First-principles data

| Compound | Symmetry | System | Method | Result |
|---|---|---|---|---|
| disodium hydrogen phosphate | P21/c, #14 | electrons | HSE06+SOC | highest power factor normalised by the relaxation time at room temperature 3.0 ×10¹⁰ W/(m K² s); highest power factor normalised by the relaxation time at 600 K 8.3 ×10¹⁰ W/(m K² s); highest power factor normalised by the relaxation time at 900 K 15 ×10¹⁰ W/(m K² s) |
| Hf2CaTeO8 | Cmmm, #65 | - | r2SCAN | electron effective mass along the a axis 0.40 m_e; conduction-band effective mass along b 0.66 m_e; electron effective mass m_e* along the c direction 10 m_e |